{"formula": "AgClCs₂", "sg": "R3̄m, rhombohedral", "xc": "r2SCAN", "volume of the conventional unit cell (hexagonal axes) [Å³]": 580.6, "number of formula units Z": 3, "volume per atom [Å³]": 48.38}
{"formula": "BiO₅ScSn", "sg": "Pbam, orthorhombic", "xc": "r2SCAN+rVV10", "volume of the conventional unit cell [Å³]": 424.6, "number of formula units Z": 4}
{"formula": "B₃InN₃P", "sg": "Pmm2, orthorhombic", "xc": "PBE+D3(BJ)", "volume of the conventional unit cell [Å³]": 98.22, "number of atoms in the cell": 8}
{"formula": "CeFe4As12", "sg": "Im-3", "xc": "r2SCAN", "volume of the conventional unit cell [Å³]": 565.1, "number of formula units Z": 2}
{"formula": "PSiY₂", "sg": "Cmcm, orthorhombic", "xc": "r2SCAN", "volume of the conventional unit cell (Z = 4) [Å³]": 360.2}
{"formula": "NH4IO3", "sg": "R3", "xc": "r2SCAN+D4", "volume of the conventional unit cell (hexagonal axes) [Å³]": 277.6, "number of atoms in the cell": 27, "volume per atom [Å³]": 10.28}
{"formula": "rock-salt titanium nitride", "xc": "BEEF-vdW", "volume of the conventional unit cell [Å³]": 77.08, "number of formula units Z": 4, "volume per atom [Å³]": 9.634}
{"formula": "K2(N3)Br", "sg": "P4/mbm", "xc": "HSE06", "volume of the conventional unit cell [Å³]": 266.5, "number of formula units Z": 2}
{"formula": "N₂NbV", "sg": "Pmm2, orthorhombic", "xc": "PBEsol", "volume of the conventional unit cell [Å³]": 38.19, "number of formula units Z": 1, "volume per atom [Å³]": 9.549}
{"formula": "MgO2", "sg": "I41/amd", "xc": "PET-OMat-S (machine-learned potential)", "volume of the conventional unit cell [Å³]": 155.4, "number of formula units Z": 4, "volume per atom [Å³]": 12.95}
{"formula": "LaPtRhSi₂", "sg": "P4/nmm, tetragonal", "xc": "r2SCAN", "volume of the conventional unit cell [Å³]": 178.8, "number of formula units Z": 2}
{"formula": "LaInS2", "sg": "R-3m", "xc": "LDA", "volume of the conventional unit cell (hexagonal axes) [Å³]": 320.5, "number of atoms in the cell": 12}